Simulation summary

Compound  Space group  Method  Result
Y3Ir2  P-3m1  r2SCAN  mean Bader charge on yttrium atoms 1.58 e; mean Bader charge on iridium atoms -2.36 e
rhombohedral Rb2ZnU3S8  R3m, rhombohedral  r2SCAN+rVV10  mean Bader charge on rubidium atoms 0.84 e; mean Bader charge on zinc atoms 0.98 e; mean Bader charge on uranium atoms 2.11 e; mean Bader charge on sulfur atoms -1.13 e
monoclinic C11H10N2O2  P2_1, monoclinic  r2SCAN+rVV10  mean Bader charge on carbon atoms 0.36 e; mean Bader charge on hydrogen atoms 0.12 e; mean Bader charge on oxygen atoms -1.25 e; mean Bader charge on nitrogen atoms -1.33 e
C10H11N3O2  P-1  r2SCAN+rVV10  mean Bader charge on carbon atoms 0.23 e; mean Bader charge on hydrogen atoms 0.09 e; mean Bader charge on oxygen atoms -0.52 e; mean Bader charge on nitrogen atoms -0.77 e
Mn9Au31  P4/m  r2SCAN  mean Bader charge on manganese atoms 1.08 e; mean Bader charge on gold atoms -0.31 e
KIn4I5  I4/m  r2SCAN+rVV10  mean Bader charge on potassium atoms 0.82 e; mean Bader charge on indium atoms 0.63 e; mean Bader charge on iodine atoms -0.67 e
orthorhombic BaAuGe2  Cmcm, orthorhombic  r2SCAN  mean Bader charge on barium atoms 1.34 e; mean Bader charge on gold atoms -0.78 e; mean Bader charge on germanium atoms -0.28 e
orthorhombic NdMgNi4H4  Pmn2_1, orthorhombic  r2SCAN  mean Bader charge on neodymium atoms 1.57 e; mean Bader charge on magnesium atoms 1.58 e; mean Bader charge on nickel atoms -0.32 e; mean Bader charge on hydrogen atoms -0.47 e
monoclinic K5CmMo4O16  P2/m, monoclinic  r2SCAN  mean Bader charge on potassium atoms 0.88 e; average Bader charge of Cm 2.23 e; mean Bader charge on molybdenum atoms 2.70 e; mean Bader charge on oxygen atoms -1.09 e
tetragonal SrMg4Si2  P4_2/mnm, tetragonal  r2SCAN  mean Bader charge on strontium atoms 1.36 e; mean Bader charge on silicon atoms -3.05 e
monoclinic Ba2CuO2I  P2_1/m, monoclinic  r2SCAN+rVV10  mean Bader charge on barium atoms 1.51 e; mean Bader charge on copper atoms 0.44 e; mean Bader charge on oxygen atoms -1.33 e; mean Bader charge on iodine atoms -0.79 e
monoclinic C5H7Cl4N2Sb  P2_1/c, monoclinic  r2SCAN+rVV10  mean Bader charge on antimony atoms 1.67 e; mean Bader charge on carbon atoms 0.31 e; mean Bader charge on nitrogen atoms -1.33 e; mean Bader charge on hydrogen atoms 0.28 e; mean Bader charge on chlorine atoms -0.63 e